{"compound": "LaCm₃O₄Cl₄", "space_group": "Amm2, No. 38", "method": "r2SCAN", "⟨V_Bader⟩(La) [Å^3]": 18.5, "mean atomic basin volume of curium from Bader analysis [Å^3]": 17.8, "⟨V_Bader⟩(O) [Å^3]": 12.1, "⟨V_Bader⟩(Cl) [Å^3]": 25.4}
{"compound": "Sc2Pd2Ag", "space_group": "C2/c", "method": "r2SCAN", "⟨V_Bader⟩(Sc) [Å^3]": 11.4, "⟨V_Bader⟩(Pd) [Å^3]": 22.9, "⟨V_Bader⟩(Ag) [Å^3]": 22.0}
{"compound": "CH4EuNaO7P2", "space_group": "P21/c", "method": "r2SCAN+rVV10", "⟨V_Bader⟩(Na) [Å^3]": 8.5, "⟨V_Bader⟩(Eu) [Å^3]": 14.7, "⟨V_Bader⟩(H) [Å^3]": 3.4, "⟨V_Bader⟩(C) [Å^3]": 12.2, "⟨V_Bader⟩(P) [Å^3]": 3.3, "⟨V_Bader⟩(O) [Å^3]": 15.6}
{"compound": "Ba₂CuPO", "space_group": "P2₁/m, No. 11", "method": "r2SCAN", "⟨V_Bader⟩(Ba) [Å^3]": 26.8, "⟨V_Bader⟩(Cu) [Å^3]": 16.0, "⟨V_Bader⟩(P) [Å^3]": 32.9, "⟨V_Bader⟩(O) [Å^3]": 15.9}
{"compound": "Pd7GaAs2Te2", "space_group": "I4/mmm", "method": "r2SCAN", "⟨V_Bader⟩(Pd) [Å^3]": 17.3, "⟨V_Bader⟩(Ga) [Å^3]": 12.3, "⟨V_Bader⟩(As) [Å^3]": 19.6, "⟨V_Bader⟩(Te) [Å^3]": 26.6}
{"compound": "KTlPbS2", "space_group": "C2/m", "method": "r2SCAN+rVV10", "⟨V_Bader⟩(K) [Å^3]": 20.2, "⟨V_Bader⟩(Tl) [Å^3]": 37.4, "⟨V_Bader⟩(Pb) [Å^3]": 32.9, "⟨V_Bader⟩(S) [Å^3]": 31.8}
{"compound": "Mg₆Pd", "space_group": "Cmcm, No. 63", "method": "r2SCAN", "⟨V_Bader⟩(Mg) [Å^3]": 11.6, "⟨V_Bader⟩(Pd) [Å^3]": 62.0}
{"compound": "ScHf₃Ir₄", "space_group": "Pmmm, No. 47", "method": "r2SCAN", "⟨V_Bader⟩(Sc) [Å^3]": 9.6, "⟨V_Bader⟩(Hf) [Å^3]": 12.3, "⟨V_Bader⟩(Ir) [Å^3]": 22.7}